Simulation summary

crystal & space group & case & method & remark & result \\
\hline
Ca$_3$PdGe$_3$ & Cmcm & - & r2SCAN meta-GGA & - & reflectance at a wavelength of 450 nm 46 %; reflectance at a wavelength of 550 nm 49 %; reflectance at a wavelength of 633 nm 49 %; reflectance at a wavelength of 650 nm 50 % \\
half-Heusler LiInSn & - & - & HSE06 hybrid DFT & without spin-orbit coupling & calculated electronic band gap 0.12 eV \\
amorphous Ti0.9Tb0.1O1.95 on 4H-SiC & - & - & r²SCAN with hybrid band edges & a learned potential made the glass; 4f levels left out & valence band offset (VBO, barrier for holes) 2.01 eV \\
LaRhZn & Pnma & - & r2SCAN meta-GGA & - & C$_{44}$ 26.9 GPa; C$_{55}$ 30.8 GPa; C$_{66}$ 40.0 GPa \\
C$_{16}$H$_{12}$FeN$_6$S$_4$ & P2$_1$/c & - & r²SCAN+rVV10 & - & magnetisation μ$_{0M}$ 0.099 T; spin polarization of the density of states at the Fermi level -80 % \\
ScMgIn & P6$_3$/mmc & - & r²SCAN+rVV10 & - & spectral width of the hyperbolic region 0.00 eV; chroma in the L*a*b* color space 4; L* 78.3; a* (+ red, − green) 2; b* component in CIE L*a*b* color space -4; lowest of the three principal plasma energies 2.68 eV \\
tantalum monofluoride & R-3m & - & r2SCAN meta-GGA & - & heat of formation -1.88 eV per atom \\
carbon diselenide & P4$_2$/mnm & at a pressure of 2 GPa & r²SCAN+D4 & - & electron band mass 0.72 m₀ \\